Computed values

At the r2SCAN+rVV10 level, CuZnBr₄ (space group I4̄, no. 82) shows a calculated least direct gap of 0.75 eV.
According to HSE06, SbAsTe₃ (space group C2/m, no. 12) has a calculated least direct gap of 0.64 eV, a calculated band gap with spin-orbit coupling of 0.35 eV and a calculated least direct gap with spin-orbit coupling of 0.44 eV.
According to HSE06, Li₂FeO₃ (space group C2/m, no. 12) has a calculated least direct gap of 2.30 eV.
At the r2SCAN+rVV10 level, C₆H₄FeN₃O₄S (space group P1̄, no. 2) shows a calculated least direct gap of 1.60 eV.